CsCu3O2 [P-3m1], temperature: 900, bands: hse06, carriers: electrons, doping: 19; strained cells' levels (r2SCAN, without spin-orbit coupling); deformation potential Ξ of the conduction band 1.0 eV